Simulation summary

- Al4GeAs2Se (P-42m): DFT-r2SCAN cell volume 186.5 Å³, number of atoms in the cell 8
- InAl2As2Sb (I-4m2, No. 119): DFT-HSE06 unit cell volume (12 atoms) 321.3 Å³
- ScCoP (Pnma, No. 62): DFT-r2SCAN unit cell volume 164.2 Å³, number of atoms in the cell 12
- KBiZr2O6 (Amm2): DFT-PBE unit cell volume (Z = 2) 296.6 Å³